With r2SCAN meta-GGA, we obtain for K₂Ni₂CrSe₄ [C2/m] an average net Bader charge per K atom of 0.80 e, an average net Bader charge per Ni atom of 0.41 e, an average net Bader charge per Cr atom of 1.26 e and an average net Bader charge per Se atom of -0.92 e.
With r2SCAN meta-GGA, we obtain for PdF₂ [Pbca] an average net Bader charge per Pd atom of 1.19 e and an average net Bader charge per F atom of -0.59 e.
Calculations on Ta6VFe5 [Cmmm] with r2SCAN meta-GGA yield an average net Bader charge per Ta atom of 0.65 e, an average net Bader charge per V atom of 0.24 e and an average net Bader charge per Fe atom of -0.83 e.
Calculations on Hf₂Ru₅GaB₂ [P4/mbm] with r2SCAN meta-GGA yield an average net Bader charge per Hf atom of 1.74 e, an average net Bader charge per Ru atom of -0.61 e, an average net Bader charge per Ga atom of 0.28 e and an average net Bader charge per B atom of -0.35 e.
Calculations on SrLa2Mn3O9 [P-3c1] with r2SCAN+U yield an average net Bader charge per Sr atom of 1.62 e, an average net Bader charge per La atom of 2.16 e, an average net Bader charge per Mn atom of 1.87 e and an average net Bader charge per O atom of -1.28 e.
Calculations on Ta₆WRu₃ [P2₁/m] with r2SCAN meta-GGA yield an average net Bader charge per Ta atom of 0.76 e, an average net Bader charge per W atom of -0.81 e and an average net Bader charge per Ru atom of -1.25 e.
Calculations on AlH₇B₂P₂O₁₃ [C2/c] with r2SCAN meta-GGA yield an average net Bader charge per Al atom of 2.62 e, an average net Bader charge per H atom of 0.64 e, an average net Bader charge per B atom of 2.46 e, an average net Bader charge per P atom of 3.91 e and an average net Bader charge per O atom of -1.53 e.
Calculations on BaSrCdSbP [Cmc2₁] with r2SCAN+rVV10 yield an average net Bader charge per Ba atom of 1.33 e, an average net Bader charge per Sr atom of 1.39 e, an average net Bader charge per Cd atom of 0.24 e, an average net Bader charge per Sb atom of -1.47 e and an average net Bader charge per P atom of -1.49 e.
With r2SCAN meta-GGA, we obtain for Fe₂Ni [P3̄m1] an average net Bader charge per Fe atom of 0.12 e and an average net Bader charge per Ni atom of -0.23 e.
With r2SCAN meta-GGA, we obtain for CaY₅In₃ [P6₃/mcm] an average net Bader charge per Ca atom of 1.19 e, an average net Bader charge per Y atom of 1.24 e and an average net Bader charge per In atom of -2.46 e.
With r2SCAN+rVV10, we obtain for C₂₀H₁₈CoN₆O₁₀ [P1̄] an average net Bader charge per Co atom of 1.42 e, an average net Bader charge per C atom of 0.65 e, an average net Bader charge per O atom of -1.25 e, an average net Bader charge per N atom of -1.33 e and an average net Bader charge per H atom of 0.34 e.
With r2SCAN+rVV10, we obtain for Tl3InCr2Se6 [C2/m] an average net Bader charge per Tl atom of 0.55 e, an average net Bader charge per In atom of 1.22 e, an average net Bader charge per Cr atom of 1.27 e and an average net Bader charge per Se atom of -0.90 e.
Calculations on V3Cr3Si2 [R32] with r2SCAN meta-GGA yield an average net Bader charge per V atom of 0.71 e, an average net Bader charge per Cr atom of 0.08 e and an average net Bader charge per Si atom of -1.19 e.
Calculations on MnAu₈Zn₅ [I4̄] with r2SCAN meta-GGA yield an average net Bader charge per Mn atom of 1.04 e, an average net Bader charge per Au atom of -0.52 e and an average net Bader charge per Zn atom of 0.63 e.
With r2SCAN meta-GGA, we obtain for SrY₃Ir₈ [R3m] an average net Bader charge per Sr atom of 1.28 e, an average net Bader charge per Y atom of 1.76 e and an average net Bader charge per Ir atom of -0.82 e.
With r2SCAN meta-GGA, we obtain for Zr₆ZnAl [P4/mmm] an average net Bader charge per Zr atom of 0.44 e, an average net Bader charge per Zn atom of -1.36 e and an average net Bader charge per Al atom of -1.29 e.
With r2SCAN+rVV10, we obtain for C₆H₁₃CdNO₉ [P2₁] an average net Bader charge per N atom of -1.20 e, an average net Bader charge per H atom of 0.42 e, an average net Bader charge per Cd atom of 1.42 e, an average net Bader charge per C atom of 0.93 e and an average net Bader charge per O atom of -1.25 e.
Calculations on CsCe₂Br₇ [Pnma] with r2SCAN+U yield an average net Bader charge per Cs atom of 0.88 e, an average net Bader charge per Ce atom of 2.00 e and an average net Bader charge per Br atom of -0.70 e.
With r2SCAN meta-GGA, we obtain for NiInSn3 [C2/m] an average net Bader charge per Ni atom of -0.59 e, an average net Bader charge per In atom of 0.26 e and an average net Bader charge per Sn atom of 0.11 e.
Calculations on Na₃Ac₂(BO₃)₃ [Amm2] with r2SCAN meta-GGA yield an average net Bader charge per Na atom of 0.89 e, an average net Bader charge per Ac atom of 2.35 e, an average net Bader charge per B atom of 2.38 e and an average net Bader charge per O atom of -1.61 e.
Calculations on La4Pt3Sn [Pmm2] with r2SCAN meta-GGA yield an average net Bader charge per La atom of 1.47 e, an average net Bader charge per Pt atom of -1.57 e and an average net Bader charge per Sn atom of -1.15 e.
With r2SCAN meta-GGA, we obtain for Sc₂Zn₃Ge [Pmm2] an average net Bader charge per Sc atom of 1.48 e, an average net Bader charge per Zn atom of -0.61 e and an average net Bader charge per Ge atom of -1.15 e.
Calculations on CrO₂ [Pnma] with r2SCAN+U yield an average net Bader charge per Cr atom of 2.06 e and an average net Bader charge per O atom of -1.03 e.
With r2SCAN meta-GGA, we obtain for Y₂PdCuAl₄ [Amm2] an average net Bader charge per Y atom of 1.58 e, an average net Bader charge per Pd atom of -3.22 e, an average net Bader charge per Cu atom of -2.23 e and an average net Bader charge per Al atom of 0.57 e.
With r2SCAN meta-GGA, we obtain for ordered CaMg₀.₅Zn₁.₅Ag₂ [P4̄m2] an average net Bader charge per Ca atom of 1.43 e, an average net Bader charge per Mg atom of 1.45 e, an average net Bader charge per Ag atom of -0.91 e and an average net Bader charge per Zn atom of -0.22 e.
With r2SCAN meta-GGA, we obtain for Hf₂FeIr [P4/mmm] an average net Bader charge per Hf atom of 1.51 e, an average net Bader charge per Fe atom of -1.19 e and an average net Bader charge per Ir atom of -1.83 e.
With r2SCAN+rVV10, we obtain for FrAlBr4 [Pnma] an average net Bader charge per Fr atom of 0.88 e, an average net Bader charge per Al atom of 2.37 e and an average net Bader charge per Br atom of -0.81 e.
Calculations on Zr2S3 [R-3] with r2SCAN meta-GGA yield an average net Bader charge per Zr atom of 1.91 e and an average net Bader charge per S atom of -1.27 e.
With r2SCAN meta-GGA, we obtain for Ba₃Pd₃Zn₈ [Immm] an average net Bader charge per Ba atom of 1.20 e, an average net Bader charge per Pd atom of -0.77 e and an average net Bader charge per Zn atom of -0.16 e.
With r2SCAN+rVV10, we obtain for C18H15N3O [P21] an average net Bader charge per C atom of 0.09 e, an average net Bader charge per H atom of 0.07 e, an average net Bader charge per O atom of -1.16 e and an average net Bader charge per N atom of -0.53 e.
Calculations on Ba₄CaTa₃O₁₂ [Im3̄m] with r2SCAN meta-GGA yield an average net Bader charge per Ba atom of 1.58 e, an average net Bader charge per Ca atom of 1.54 e, an average net Bader charge per Ta atom of 2.85 e and an average net Bader charge per O atom of -1.37 e.
With r2SCAN meta-GGA, we obtain for ζ-MnZn₁₃ an average net Bader charge per Mn atom of 0.20 e and an average net Bader charge per Zn atom of -0.02 e.